Simulation summary

Within r2SCAN meta-GGA, YGa2Al (P4/mmm) is found to have a cell volume (Z = 1) of 76.24 Å³ and a volume per atom of 19.06 Å³.

CuNa<sub>4</sub>O<sub>4</sub> (C2/m, #12) was studied in r2SCAN meta-GGA, where its cell volume equals 232.7 Å³, its number of atoms in the cell equals 18 and its volume per atom equals 12.93 Å³.

ZnCuNiSc (F-43m, #216) was studied in r2SCAN meta-GGA, where its cell volume equals 222.3 Å³ and its number of formula units Z equals 4.

Within SCAN+rVV10, Nb<sub>2</sub>Pd<sub>3</sub>S<sub>8</sub> (P-3m1, #164) is found to have a cell volume of 311.6 Å³, a number of formula units Z of 1 and a volume per atom of 23.97 Å³.

InZn<sub>4</sub>La (Cmmm, #65) was studied in SOGGA, where its cell volume equals 224.3 Å³ and its number of formula units Z equals 2.

Within MACE-MPA-0 (machine-learned potential), monoclinic HfBaSiO₅ (No. 15) is found to have a cell volume of 468.5 Å³, a number of atoms in the cell of 32 and a volume per atom of 14.64 Å³.

Within r2SCAN meta-GGA, PtGe (C2221) is found to have a cell volume (Z = 12) of 410.4 Å³ and a volume per atom of 17.10 Å³.

Within DFT-LDA, GaCu<sub>2</sub>AsSe<sub>4</sub> (I-42m, #121) is found to have a cell volume (Z = 2) of 352.4 Å³.

Within r2SCAN+rVV10, Zn<sub>2</sub>CdTeSe<sub>2</sub> (Imm2, #44) is found to have a cell volume (Z = 2) of 312.6 Å³ and a volume per atom of 26.05 Å³.

Zn<sub>3</sub>HgSTe<sub>3</sub> (R3m, #160) was studied in OFR2, where its cell volume (hexagonal axes) equals 651.7 Å³ and its number of formula units Z equals 3.

Within DFT (PBEsol), MgCaCs<sub>2</sub>Sb<sub>2</sub> (P-4m2, #115) is found to have a cell volume of 230.0 Å³ and a number of atoms in the cell of 6.

Within PET-OMAD-S (machine-learned potential), YNaO<sub>2</sub> (R-3m, #166) is found to have a cell volume (hexagonal axes, Z = 3) of 164.3 Å³.

Within r2SCAN+U, Mn<sub>8</sub>Sr<sub>8</sub>O<sub>21</sub> (P2/m, #10) is found to have a cell volume of 453.2 Å³ and a number of atoms in the cell of 37.

YMnFeO4 (C2/m) was studied in r2SCAN meta-GGA, where its cell volume (28 atoms) equals 355.0 Å³.

Fe<sub>2</sub>K<sub>3</sub>Si<sub>2</sub>O<sub>8</sub> (P-4, #81) was studied in DFT (PBE), where its cell volume equals 241.3 Å³ and its number of formula units Z equals 1.

Ga<sub>2</sub>NAs (P3m1, #156) was studied in MACE-MPA-0 (machine-learned potential), where its cell volume (Z = 1) equals 69.26 Å³ and its volume per atom equals 17.31 Å³.

Within HSE06 hybrid DFT, B2PN (I-42d) is found to have a cell volume (Z = 4) of 135.5 Å³ and a volume per atom of 8.470 Å³.

Within r2SCAN meta-GGA, Nb2Mo3Ge3 (I4/m) is found to have a cell volume (32 atoms) of 500.8 Å³.

EuGe2-type CaSi2 (P-3m1) was studied in TPSS, where its cell volume equals 64.37 Å³ and its number of atoms in the cell equals 3.

Within EAM (force field), Fe7Co4Ni3 (P4/mmm) is found to have a cell volume of 160.2 Å³, a number of atoms in the cell of 14 and a volume per atom of 11.44 Å³.

Ag2ZnSiSe4 (I222) was studied in r2SCAN+rVV10, where its cell volume equals 364.2 Å³ and its number of atoms in the cell equals 16.

Within r2SCAN+U, CrCsF<sub>4</sub> (C2/c, #15) is found to have a cell volume of 461.5 Å³ and a number of formula units Z of 4.

Ta<sub>6</sub>CsTe<sub>12</sub> (P-1, #2) was studied in r2SCAN+rVV10, where its cell volume (Z = 1) equals 642.0 Å³.

Au<sub>8</sub>CuTh (Cmcm, #63) was studied in r2SCAN meta-GGA, where its cell volume equals 738.8 Å³ and its number of atoms in the cell equals 40.